Zr2GaGe3 in Amm2, #38 by DFT (r2SCAN) -> C_abs/V of a small sphere in water (400–700 nm) 9.4 μm²/μm³, C_abs/V of a small sphere in water (700–1350 nm) 4.5 μm²/μm³